Computed values

zinc blende MgSe by r2SCAN → conventional cell volume (Z = 4) 209.5 Å³
monoclinic Ni$_2$GeTe$_5$ in P2$_1$/m, no. 11 by r2SCAN+rVV10 → cell volume V (Z = 2) 376.8 Å³, volume per atom 23.55 Å³
tetragonal CHN in I4mm, no. 107 by HSE06+D3 → unit-cell volume 83.21 Å³, number of formula units Z 2
hexagonal AlAuCuMg$_3$Y$_3$ in P$\bar{6}$, no. 174 by r2SCAN → cell volume V 203.6 Å³, number of atoms in the cell 9
orthorhombic WNbO$_4$ in Cmmm, no. 65 by PET-OMAD-S (machine-learned potential) → volume of the unit cell 135.8 Å³, number of atoms in the cell 12
tetragonal AgPN$_2$ in I$\bar{4}$2d, no. 122 by BLYP → volume of the conventional unit cell (16 atoms) 190.2 Å³
orthorhombic Ca$_3$SrSi$_2$ in Pmc2$_1$, no. 26 by N12 → unit-cell volume 321.8 Å³, number of formula units Z 2
orthorhombic BiAg$_3$ in Pmmn, no. 59 by r2SCAN → volume of the unit cell 165.2 Å³, number of formula units Z 2, volume per atom 20.65 Å³
Ruddlesden–Popper Ti$_2$Sr$_3$O$_7$ in I4/mmm, no. 139 by rigid-ion Morse (force field) → unit-cell volume 315.0 Å³, number of atoms in the cell 24, volume per atom 13.12 Å³
trigonal Au$_2$Ti$_4$C$_2$N in P$\bar{3}$m1, no. 164 by r2SCAN → cell volume 112.3 Å³, number of formula units Z 1, volume per atom 12.48 Å³
cubic In$_3$Ca in Pm$\bar{3}$m, no. 221 by LDA → cell volume V (Z = 1) 94.50 Å³
rhombohedral W$_4$AlLiSi$_7$N$_{16}$ in R3m, no. 160 by r2SCAN → unit cell volume (hexagonal axes) 937.0 Å³, number of formula units Z 3
orthorhombic V$_3$B$_2$ in Cmcm, no. 63 by MACE-MPA-0 (machine-learned potential) (remark: doubtful: it relaxed to a cell whose proportions differ from the given one's by over 8%) → unit-cell volume (Z = 4) 206.8 Å³
hexagonal GaNb$_2$Ti$_2$C$_3$ in P6$_3$/mmc, no. 194 by r2SCAN → conventional cell volume (Z = 2) 198.9 Å³
monoclinic CaC$_2$-III by r2SCAN → unit cell volume 193.8 Å³, number of formula units Z 4
La4ZnAl2 in R-3m by PET-OMAD-S (machine-learned potential) → unit cell volume (hexagonal axes, Z = 3) 600.5 Å³